First-principles data

r2SCAN+D3(BJ) gives a 2D slab of Se₈Sn₃Ti (+0.75% in-plane uniaxial strain perpendicular to the shortest lattice vector) an ionization potential of 6.05 eV.
r2SCAN + spin-orbit coupling predicts that mobile holes (h⁺) in P₃RhSi₃ (P2₁) has a highest power factor over relaxation time (300 K) of 13 ×10¹⁰ W/(m K² s), a highest power factor over relaxation time (600 K) of 27 ×10¹⁰ W/(m K² s) and a highest power factor over relaxation time (900 K) of 35 ×10¹⁰ W/(m K² s).
r2SCAN+rVV10 gives P4/mmm FePd(100) on P21/c LaTaO4(001) a shortest distance across of 1.99 Å and an interface dipole of 1.75 eV.
LDA gives L12 AgCu₃ a lowest optical phonon at the zone centre (negative if imaginary) of 135.4 cm⁻¹.
r2SCAN+rVV10 gives AgAlSe₄Sn (I-4) (calculated at 300 K) a lattice thermal conductivity within one 100 nm grain (a) of 1.1 W/(m K), a lattice thermal conductivity within one 100 nm grain (b) of 1.1 W/(m K) and a lattice thermal conductivity within one 100 nm grain (c) of 1.4 W/(m K).
r2SCAN gives Co₂RuY₂ (C2/c) a bulk modulus of 100 GPa.
r2SCAN+rVV10 predicts that cubic ScPt(110) on top of rhombohedral Sb₂Te₂Se(0001) has a shortest distance across of 2.75 Å and an interface dipole of -0.38 eV.
MACE-MPA-0 (machine-learned potential) predicts that Mn substituting for In (3-fold site) in In3Se4 (R-3m) (1 in 12) (remark: doubtful: it includes the strain energy of another functional's geometry) has a substitution energy of 0.38 eV.
r2SCAN gives LaTiTaO6 (Pna21) an electron mass (along c) of 1.1 m_e, an electron mass (along a) of 2.6 m_e and an electron mass (along b) of 14 m_e.
r2SCAN predicts that InLa₂O₂ (I4/mmm) (remark: may be too low, without LO-TO splitting) has a highest phonon frequency of 506 cm-1.
r2SCAN predicts that Ca₂Ir₂Mg (Immm) has a net moment of 0.11 μB per atom.
r2SCAN gives AsAuO₄Pb (P-1) an energy of formation of -1.13 eV per atom.
r2SCAN+rVV10 with HSE06 band edges gives zinc-blende beryllium telluride (110)/cubic silicon(110) a valence offset (film less substrate) of -0.33 eV and a conduction offset (film less substrate) of 0.94 eV.
PBEsol gives a neutral Au vacancy defect (Vac_Au) (site 2 of 2) in AsAuSr (P-6m2) (supercell of 36 atoms) a mean outward shift of the defect site's first shell of neighbours of -0.079 Å and a largest shift of a host atom of 0.097 Å.
r2SCAN, against HSE06's band edges gives Mn on the Pt site (Mn_Pt) in Pt₃Sb₄Zr₃ (I-43d) a defect's donor level, below the conduction-band bottom of 0.79 eV, a defect's acceptor level, above the valence-band top of 0.39 eV, a peak of the defect's emission of 0.61 eV and a defect's classical barrier to capture of 0.95 eV.
r2SCAN gives Ag₂Sr₂Zn₃ (C2/m) an elastic constant (C11) of 62.4 GPa, an elastic constant (C12) of 26.6 GPa, an elastic constant (C13) of 14.6 GPa, an elastic constant (C22) of 76.8 GPa, an elastic constant (C23) of 32.5 GPa and an elastic constant (C33) of 64.0 GPa.
r2SCAN+rVV10 predicts that α-W(100) on top of hexagonal copper(II) sulfide (0001), coincidence cell 2 has a work of separation of 4.44 J/m², a shortest distance across of 2.26 Å and a contact potential of 0.640 eV.
r2SCAN predicts that C₂CuGaTa₄ (P-6m2) has a colour CIELAB (L*) of 76, a colour CIELAB (a*) of 4, a colour CIELAB (b*) of 5 and a colour CIELAB (C*) of 6.
r2SCAN+rVV10 predicts that AsCl₆Cs₃ (P2₁/c) has a hole mass (normal to the ab plane) of 1.9 m_e, a hole mass (along b) of 2.2 m_e and a hole mass (along a) of 2.4 m_e.
r2SCAN+rVV10 predicts that cubic Co₂MnSi(110) on top of cubic Co₂MnGa(110) has a shortest distance across of 2.36 Å and a contact potential of -0.03 eV.
r2SCAN predicts that the (110) surface of MgHgSi2O6 (C2/c) has a surface energy of 0.79 J/m².
r2SCAN, against HSE06's band edges predicts that Rh on the vanadium site (Rh_V) in beta-silver metavanadate (Cm) has a defect's donor level, below the conduction-band bottom of 1.77 eV, a defect's acceptor level, above the valence-band top of 1.64 eV and a defect's deepest level, from the nearer band edge of 1.21 eV.
SevenNet-0 (machine-learned potential) gives Ge₃Si₃Sn₂ (Pm) (uniaxial strain ε = +2% along [001]) a volume of 25.2 Å³ per atom.
r2SCAN+U gives FeGaLa₂O₆ (P2₁/c) an electrons per atom (filled shells, La 5d) of 1.1, a band centre from the valence band top (filled shells, La 5d) of -3.03 eV, an electrons per atom (filled shells, La 4f) of 0.2, a band centre from the valence band top (filled shells, La 4f) of -2.18 eV, an electrons per atom (filled shells, Fe 3d) of 5.6 and a band centre from the valence band top (filled shells, Fe 3d) of -5.80 eV.
r2SCAN+rVV10 predicts that C4H6CdO2S4 (C2/c) has an energy above hull of 229 meV/atom, a cohesive energy of 4.05 eV/atom and a density of 2.47 g/cm³.
r2SCAN+rVV10 gives a-Si₀.₅₉P₀.₂₅Al₀.₁₆O₂.₀₄₅ (remark: a learned potential made the glass) a harmonic heat capacity (500 K) of 0.966 J/(g K) and a harmonic heat capacity (600 K) of 1.03 J/(g K).
MACE-MPA-0 (machine-learned potential) predicts that Cu₂O₃Zn (1 0 0) (Pmmn) (7.8-Å-thick slab) has a surface energy of 0.75 J/m².
r2SCAN predicts that NbTi₅Zn₂ (I4/mmm) has a magnetisation of 0.26 T and a spin polarisation at Fermi level of -1 %.
HSE06 predicts that In₂Se₄Sr (0 0 1) (Fddd) (a half-occupied layer of Se termination above In, In, 4 Se, In, In, 2 Se, 2 Sr, 2 Se, In, In, 4 Se, In, In, 2 Se and 2 Sr, from the bulk band edges) has a surface ionization energy of 6.75 eV.
HSE06+D3(BJ) predicts that STeW (P-3m1) (+0.8% (0001) biaxial strain) has a calculated band gap of 0.75 eV.
r2SCAN predicts that AlCu₆Ga₂ (C2/m) has a nearest neighbours (Cu–Ga) of 2.48 Å and a nearest neighbours (Cu–Al) of 2.55 Å.
HSE06 predicts that CsLa(CO3)2 (C2/c) has a calculated least direct gap of 6.08 eV and a calculated band gap with spin-orbit coupling of 6.08 eV.